| Compound | Symmetry | Theory | Result | lab value |
|---|---|---|---|---|
| orthorhombic yttrium(III) sulfide | Pnma | r2SCAN+rVV10 | density 4.25 g/cm³; energy above competing phases -39 meV/atom; cohesive energy 6.01 eV/atom | Y2S3 (P21/m): cohesive energy 5.91 eV per atom (heats of formation); Y2S3 (δ, P21/m): density 3.87 g/cm³ |
| tetragonal Sr3SiO3 | I-42m | DFT-r2SCAN | density 4.35 g/cm³; energy above competing phases 57 meV/atom; cohesive energy 5.22 eV/atom | - |
| hexagonal SrPd2Ga3 | P6/mmm | r2SCAN+rVV10 | density 7.67 g/cm³; energy above competing phases 58 meV/atom; cohesive energy 3.97 eV/atom; states at Fermi level 0.47 per eV per atom | - |
| Ba3Au | R-3 | DFT-r2SCAN | density 4.56 g/cm³; cohesive energy 2.81 eV/atom; states at Fermi level 1.081 per eV per atom | - |
| orthorhombic TlBiXeO2 | Cmcm | r2SCAN+rVV10 | density 6.75 g/cm³; cohesive energy 2.98 eV/atom | - |
| fcc barium metal | - | DFT-r2SCAN | density 3.40 g/cm³; energy above competing phases 34 meV/atom; cohesive energy 2.00 eV/atom | Ba (Im-3m): cohesive energy 1.86 eV per atom (0 K); Ba (bcc, Im-3m): density 3.62 g/cm³ (293 K) |
| monoclinic V6S5Cl2 | Cm | DFT-r2SCAN | density 3.97 g/cm³; energy above competing phases 5 meV/atom; cohesive energy 4.90 eV/atom | - |
| monoclinic FeZrO3F2 | C2/c | DFT-r2SCAN | density 4.52 g/cm³; energy above competing phases 27 meV/atom; cohesive energy 5.77 eV/atom | - |